r2SCAN+rVV10 run on melt-quenched amorphous ZrO2-SiO2 (26 mol% SiO2, balance ZrO2) (remark: a learned potential made the glass) finished: electronic dielectric constant = 3.99, static relative permittivity = 16.5
r2SCAN+rVV10 run on amorphous Si88Ti12 oxide (remark: a learned potential made the glass; the cells have voids) finished: electronic dielectric constant = 2.40, static relative permittivity = 4.61
r2SCAN+rVV10 run on melt-quenched amorphous SrO-doped SiO2 (11 mol% SrO) (remark: a learned potential made the glass) finished: electronic dielectric constant = 2.25, static relative permittivity = 4.81
r2SCAN+rVV10 run on melt-quenched amorphous Te53Ge25S17Sb5 (remark: a learned potential made the glass) finished: electronic dielectric constant = 12.8, static relative permittivity = 23.9
r2SCAN+rVV10 run on melt-quenched amorphous Al0.75Sr0.15La0.1O0.77N0.43 (remark: a learned potential made the glass) finished: electronic dielectric constant = 3.61, static relative permittivity = 11.2
r2SCAN+rVV10 run on melt-quenched amorphous Al2O3-doped ZrO2 (22.7 mol% Al2O3) (remark: a learned potential made the glass) finished: electronic dielectric constant = 4.08, static relative permittivity = 18.8
r2SCAN+rVV10 run on melt-quenched amorphous ZrO2-La2O3-Al2O3-SiO2 (21.5 mol% La2O3, 17.4 mol% Al2O3 and 9.7 mol% SiO2, balance ZrO2) (remark: a learned potential made the glass) finished: electronic dielectric constant = 3.94, static relative permittivity = 18.6
r2SCAN+rVV10 run on melt-quenched amorphous Si0.51Sr0.3Al0.19O1.19N0.28 (remark: a learned potential made the glass) finished: electronic dielectric constant = 2.84, static relative permittivity = 8.78
r2SCAN+rVV10 run on amorphous Ge38As29Se33 (remark: a learned potential made the glass) finished: electronic dielectric constant = 13.1, static relative permittivity = 18.3
r2SCAN+rVV10 run on melt-quenched amorphous HfO2-MgO (33 mol% MgO, balance HfO2) (remark: a learned potential made the glass) finished: electronic dielectric constant = 3.99, static relative permittivity = 18.0
r2SCAN+rVV10 run on melt-quenched amorphous Te48Si26As14S12 (remark: a learned potential made the glass) finished: electronic dielectric constant = 7.98, static relative permittivity = 10.3
r2SCAN+rVV10 run on amorphous Al50Ba24Si18La8 oxynitride with 22% N (remark: a learned potential made the glass) finished: electronic dielectric constant = 3.23, static relative permittivity = 11.1